Computed values

RbCuTiN2 [P-4m2] by PBEsol => unit cell volume 81.87 Å³, number of atoms in the cell 5
orthorhombic CaNiIn2 [#63] by r2SCAN => cell volume V (16 atoms) 341.0 Å³
cubic Na2PdH6 [#225] by r²SCAN+rVV10 => conventional cell volume (36 atoms) 375.1 Å³
trigonal MnCoTe2 [#164] by PET-OMat-S (machine-learned potential) => cell volume V (Z = 1) 79.80 Å³
orthorhombic NiGaSe2 [#25] by PBEsol => unit cell volume (4 atoms) 82.28 Å³
cubic sodium hexafluoroantimonate(V) [#225] by r²SCAN+rVV10 => conventional cell volume (Z = 4) 563.8 Å³
orthorhombic Nb6Mo5Ti [#71] by PBEsol => unit-cell volume (24 atoms) 391.9 Å³, volume per atom 16.33 Å³
SrCo2O4 [Pmmn] by HSE06 => volume of the unit cell 318.4 Å³, number of formula units Z 4, volume per atom 11.37 Å³
tetragonal CdZnS2 [#115] by PBE => unit-cell volume 91.92 Å³, number of formula units Z 1, volume per atom 22.98 Å³
rhombohedral Ga7AlN2P6 [#160] by r2SCAN => conventional cell volume (hexagonal axes) 856.5 Å³, number of formula units Z 3
triclinic scandium disilicate [#2] by r2SCAN => unit cell volume 481.4 Å³, number of formula units Z 4, volume per atom 10.94 Å³
tetragonal Ni3Mg [#139] by PBEsol => unit-cell volume 93.52 Å³, number of formula units Z 2, volume per atom 11.69 Å³